tetragonal ZrVGe [I4/mmm]; DFT-r2SCAN; energy above the ground-state hull 0.0 meV per atom; cohesive energy per atom 5.50 eV per atom; N(EF) 0.34 per eV per atom; Sommerfeld constant without mass enhancement 2.40 mJ/(mol K²); mass density 6.94 g/cc
orthorhombic Eu2TiO5; DFT-r2SCAN; lattice vibrational entropy at 50 K 11.2 J/(mol K); lattice vibrational entropy at 100 K 42.4 J/(mol K); lattice vibrational entropy at 200 K 111.2 J/(mol K); lattice vibrational entropy at 298 K 168.8 J/(mol K); lattice vibrational entropy at 600 K 291.2 J/(mol K); lattice vibrational entropy at 1000 K 388.8 J/(mol K)
orthorhombic Sc2ZrPd4Si4 [Immm]; DFT-r2SCAN; energy above the ground-state hull 7 meV per atom; cohesive energy per atom 5.39 eV per atom; N(EF) 0.59 per eV per atom; Sommerfeld constant without mass enhancement 15.4 mJ/(mol K²); mass density 6.76 g/cc
trigonal PtCo2Pd [P3m1], in the FeCo2Pd lattice; PBEsol+DMFT; Sommerfeld coefficient γ 56.36 mJ/(mol K²)
Ca3CrN3 [Cmcm], on the lattice of Ca3TiN3; PBEsol+DMFT; Sommerfeld coefficient γ 32.081 mJ/(mol K²)
a-Si0.56Al0.35Zr0.09OxNy (N/(N+O) = 0.34); r2SCAN+rVV10 (remark: a learned potential made the glass); vibrational entropy at 300 K 1.55 k_B per atom; zero-point energy 99.0 meV per atom
hexagonal Pd6Zn2Si [P-62m]; DFT-r2SCAN; energy above the ground-state hull 41 meV per atom; cohesive energy per atom 4.10 eV per atom; N(EF) 0.36 per eV per atom; Sommerfeld constant without mass enhancement 7.56 mJ/(mol K²); mass density 10.29 g/cc
tetragonal MgPdAs [P4/nmm]; DFT-r2SCAN; energy above the ground-state hull 56 meV per atom; cohesive energy per atom 3.47 eV per atom; N(EF) 0.46 per eV per atom; Sommerfeld constant without mass enhancement 3.27 mJ/(mol K²); mass density 6.44 g/cc